Simulation summary

Crystal	Symmetry	System	Theory	Result
SnSb4O12	No. 139	Sn-119 Moessbauer spectrometry	DFT-r2SCAN	Sn IS vs. CaSnO3 or SnO2 0.14 mm/s; Sn quadrupole splitting 0.09 mm/s; electric field gradient (EFG) V_zz at tin nuclei -1.03 ×10²¹ V/m²; quadrupole asymmetry parameter for tin 0.00
BaSn	No. 63	Sn-119 Moessbauer spectrometry	DFT-r2SCAN	Sn IS vs. CaSnO3 or SnO2 2.02 mm/s; Sn quadrupole splitting 1.75 mm/s; electric field gradient (EFG) V_zz at tin nuclei -19.7 ×10²¹ V/m²; quadrupole asymmetry parameter for tin 0.66
Sc2Zn16Sn	No. 160	Sn-119 Moessbauer spectrometry	DFT-r2SCAN	Sn IS vs. CaSnO3 or SnO2 2.01 mm/s; Sn quadrupole splitting 1.51 mm/s; electric field gradient (EFG) V_zz at tin nuclei -18.2 ×10²¹ V/m²; quadrupole asymmetry parameter for tin 0.00
SnSb4Se7	No. 164	Sn-119 Moessbauer spectrometry	r²SCAN+rVV10	Sn IS vs. CaSnO3 or SnO2 3.64 mm/s; Sn quadrupole splitting 0.04 mm/s; electric field gradient (EFG) V_zz at tin nuclei -0.52 ×10²¹ V/m²; quadrupole asymmetry parameter for tin 0.00
Y4SnBi2	I-42d	119Sn Mössbauer spectrum	r²SCAN+rVV10	Sn IS vs. CaSnO3 or SnO2 1.80 mm/s; Sn quadrupole splitting -0.52 mm/s; electric field gradient (EFG) V_zz at tin nuclei 6.31 ×10²¹ V/m²; quadrupole asymmetry parameter for tin 0.00
Ti8PdSn2	No. 12	Sn-119 Moessbauer spectrometry	DFT-r2SCAN	Sn IS vs. CaSnO3 or SnO2 1.58 mm/s; Sn quadrupole splitting 0.25 mm/s; electric field gradient (EFG) V_zz at tin nuclei -2.60 ×10²¹ V/m²; quadrupole asymmetry parameter for tin 0.97
Zr6PdSn2	No. 189	Sn-119 Moessbauer spectrometry	DFT-r2SCAN	Sn IS vs. CaSnO3 or SnO2 1.71 mm/s; Sn quadrupole splitting -1.14 mm/s; electric field gradient (EFG) V_zz at tin nuclei 13.7 ×10²¹ V/m²; quadrupole asymmetry parameter for tin 0.00
Y3SnB	No. 221	Sn-119 Moessbauer spectrometry	DFT-r2SCAN	Sn IS vs. CaSnO3 or SnO2 1.68 mm/s; Sn quadrupole splitting 0.00 mm/s
Y2MgSn2	No. 71	Sn-119 Moessbauer spectrometry	DFT-r2SCAN	Sn IS vs. CaSnO3 or SnO2 1.84 mm/s; Sn quadrupole splitting -1.57 mm/s; electric field gradient (EFG) V_zz at tin nuclei 18.7 ×10²¹ V/m²; quadrupole asymmetry parameter for tin 0.30
Hf5Sn3N	No. 193	Sn-119 Moessbauer spectrometry	DFT-r2SCAN	Sn IS vs. CaSnO3 or SnO2 1.62 mm/s; Sn quadrupole splitting 1.35 mm/s; electric field gradient (EFG) V_zz at tin nuclei -14.9 ×10²¹ V/m²; quadrupole asymmetry parameter for tin 0.77
SrCu4Sn2	I4/mcm	119Sn Mössbauer spectrum	DFT-r2SCAN	Sn IS vs. CaSnO3 or SnO2 1.60 mm/s; Sn quadrupole splitting 0.67 mm/s; electric field gradient (EFG) V_zz at tin nuclei -8.11 ×10²¹ V/m²; quadrupole asymmetry parameter for tin 0.05
ordered Sn0.25Ge0.5Si0.25	No. 122	Sn-119 Moessbauer spectrometry	DFT-r2SCAN	Sn IS vs. CaSnO3 or SnO2 1.85 mm/s; Sn quadrupole splitting -0.11 mm/s; electric field gradient (EFG) V_zz at tin nuclei 1.35 ×10²¹ V/m²; quadrupole asymmetry parameter for tin 0.00
CoSnF6	No. 148	Sn-119 Moessbauer spectrometry	DFT-r2SCAN	Sn IS vs. CaSnO3 or SnO2 -0.30 mm/s; Sn quadrupole splitting 0.06 mm/s; electric field gradient (EFG) V_zz at tin nuclei -0.74 ×10²¹ V/m²; quadrupole asymmetry parameter for tin 0.00
La8Sn2Ge	No. 12	Sn-119 Moessbauer spectrometry	DFT-r2SCAN	Sn IS vs. CaSnO3 or SnO2 1.83 mm/s; Sn quadrupole splitting 0.49 mm/s; electric field gradient (EFG) V_zz at tin nuclei -5.41 ×10²¹ V/m²; quadrupole asymmetry parameter for tin 0.78
Ti2Co2Sn	R-3m	119Sn Mössbauer spectrum	DFT-r2SCAN	Sn IS vs. CaSnO3 or SnO2 1.26 mm/s; Sn quadrupole splitting 0.24 mm/s; electric field gradient (EFG) V_zz at tin nuclei -2.95 ×10²¹ V/m²; quadrupole asymmetry parameter for tin 0.00
K2Tl2SnBr6	No. 12	Sn-119 Moessbauer spectrometry	r²SCAN+rVV10	Sn IS vs. CaSnO3 or SnO2 4.21 mm/s; Sn quadrupole splitting -0.05 mm/s; electric field gradient (EFG) V_zz at tin nuclei 0.62 ×10²¹ V/m²; quadrupole asymmetry parameter for tin 0.39
LaMgSn	No. 194	Sn-119 Moessbauer spectrometry	DFT-r2SCAN	Sn IS vs. CaSnO3 or SnO2 1.78 mm/s; Sn quadrupole splitting -0.29 mm/s; electric field gradient (EFG) V_zz at tin nuclei 3.54 ×10²¹ V/m²; quadrupole asymmetry parameter for tin 0.00
AuScSnTe3	No. 11	Sn-119 Moessbauer spectrometry	r²SCAN+rVV10	Sn IS vs. CaSnO3 or SnO2 3.65 mm/s; Sn quadrupole splitting -0.39 mm/s; electric field gradient (EFG) V_zz at tin nuclei 4.56 ×10²¹ V/m²; quadrupole asymmetry parameter for tin 0.42
TiNb14Sn	No. 123	Sn-119 Moessbauer spectrometry	DFT-r2SCAN	Sn IS vs. CaSnO3 or SnO2 1.42 mm/s; Sn quadrupole splitting 0.08 mm/s; electric field gradient (EFG) V_zz at tin nuclei -0.93 ×10²¹ V/m²; quadrupole asymmetry parameter for tin 0.00
Zr3SnN2	No. 194	Sn-119 Moessbauer spectrometry	DFT-r2SCAN	Sn IS vs. CaSnO3 or SnO2 2.02 mm/s; Sn quadrupole splitting 2.42 mm/s; electric field gradient (EFG) V_zz at tin nuclei -29.2 ×10²¹ V/m²; quadrupole asymmetry parameter for tin 0.00
NiSn(SO4)2	No. 12	Sn-119 Moessbauer spectrometry	DFT-r2SCAN	Sn IS vs. CaSnO3 or SnO2 4.67 mm/s; Sn quadrupole splitting 0.64 mm/s; electric field gradient (EFG) V_zz at tin nuclei -7.68 ×10²¹ V/m²; quadrupole asymmetry parameter for tin 0.06
K3Tl3SnO8	R-3m	119Sn Mössbauer spectrum	DFT-r2SCAN	Sn IS vs. CaSnO3 or SnO2 0.33 mm/s; Sn quadrupole splitting -0.41 mm/s; electric field gradient (EFG) V_zz at tin nuclei 4.93 ×10²¹ V/m²; quadrupole asymmetry parameter for tin 0.00
Na4Be2SnSi6O18·2H2O	C2/c	119Sn Mössbauer spectrum	DFT-r2SCAN	Sn IS vs. CaSnO3 or SnO2 -0.14 mm/s; Sn quadrupole splitting 0.17 mm/s; electric field gradient (EFG) V_zz at tin nuclei -2.05 ×10²¹ V/m²; quadrupole asymmetry parameter for tin 0.26
DyAgSn	No. 186	Sn-119 Moessbauer spectrometry	DFT-r2SCAN	Sn IS vs. CaSnO3 or SnO2 1.69 mm/s; Sn quadrupole splitting -0.50 mm/s; electric field gradient (EFG) V_zz at tin nuclei 5.98 ×10²¹ V/m²; quadrupole asymmetry parameter for tin 0.00